DFT results

r2SCAN+rVV10 with HSE06 band edges run on BiSiTe₃ (R-3), Br_{Te} center, under the most favorable growth conditions for the defect finished: formation energy (charge +1, Fermi level at VBM) = 0.13 eV, formation energy (charge -1, Fermi level at VBM) = 2.18 eV
r2SCAN+U run on CoSnO₃ (cobalt metastannate) (R3c), at T = 600 K finished: phonon frequency below which 50% of the heat is carried for a grain size of 100 nm = 93 cm⁻¹, phonon frequency below which 90% of the heat is carried for a grain size of 100 nm = 226 cm⁻¹
r2SCAN+rVV10 run on (H3O)HSO4 (P21/c) finished: energy above the hull (EAH) = 0.0 meV per atom, crystal binding energy relative to isolated atoms = 3.88 eV/atom, mass density = 2.09 g/cm³
diffusion Monte Carlo on cohesion (with LDA's fixed nodes, against r2SCAN) run on MgBe(SeO₄)₂ (P-4) finished: cohesive energy correction ΔE_coh from diffusion quantum Monte Carlo = -0.05 eV/atom
r2SCAN run on Rh12Ir3Pt (P4/mmm) finished: CIELAB lightness L* = 92, colour parameter a* = -1, CIELAB b* (+ yellow, − blue) = 3, chroma C* = 3
HSE06 run on Ni4AuIn (F-43m) finished: calculated energy band gap = 0.00 eV
r2SCAN run on EuCu (Pnma), (001) slab, outermost layer Cu, subsurface Eu finished: directionally averaged tensile surface stress = 0.4 N/m
r2SCAN run on FeRh₄ (I4/mmm), Ni_{Fe} center, 1 in every 5 substituted (remark: not the ground state) finished: substitution energy E_sub = -0.15 eV
HSE12s run on Au₃Ag₇ (C2/m), (100) slab, 7.9-Å-thick slab finished: electronic DOS in a window of about ±0.2 eV centered on the Fermi energy = 0.259 states/eV per atom
r2SCAN run on CaCuO₂ (Cmcm) finished: m_e* (DOS) = 8.5 m_0, conduction band effective density of states N_c at 300 K = 6.3e+20 cm⁻³, spacing of the two lowest conduction bands in the spin channel of the CBM = 0.00 eV, effective mass of a hole (m*_h) = 0.88 m_0, density of states effective mass of holes = 3.2 m_0, effective DOS N_v (T = 300 K) = 1.4e+20 cm⁻³
r2SCAN+U+rVV10 run on CaMn₃Cl₈ (R-3m) finished: average QTAIM atomic volume of Ca = 12.6 Å^3, average QTAIM atomic volume of Mn = 11.5 Å^3, average QTAIM atomic volume of Cl = 29.9 Å^3
r2SCAN run on Y₃Cu₂Sn₄ (C2/m) finished: distance between the nearest copper and tin atoms = 2.62 Å, distance between the nearest yttrium and copper atoms = 2.92 Å, distance between the nearest yttrium and tin atoms = 3.14 Å
r2SCAN run on L12 TaRh₃, under uniaxial strain of +1.2% in the [001] direction finished: mass density = 14.03 g/cm³, mean nearest-neighbour distance = 2.722 Å, shortest Rh–X distance (X in the first shell) = 2.722 Å, maximum distance from Rh to its first-shell neighbors = 2.744 Å, mean transverse normal strain = -0.358 %
r2SCAN+rVV10 run on C6H17GeN3S3 (P-1) finished: mean net atomic charge of N from Bader analysis = -1.12 e, mean net atomic charge of H from Bader analysis = 0.17 e, mean net atomic charge of Ge from Bader analysis = 1.41 e, mean net atomic charge of C from Bader analysis = 0.32 e, mean net atomic charge of S from Bader analysis = -0.95 e
r2SCAN run on Sc4P3Te (P63/mmc) finished: N_3d(E_F) of Sc in states/(eV·Sc atom) = 0.34, N_3p(E_F) of P in states/(eV·P atom) = 0.025, N_5s(E_F) of Te in states/(eV·Te atom) = 0.002, N_5p(E_F) of Te in states/(eV·Te atom) = 0.024
r2SCAN run on wurtzite MgTe (P63mc) (remark: without LO-TO splitting) finished: top zone-centre optical mode = 265 cm⁻¹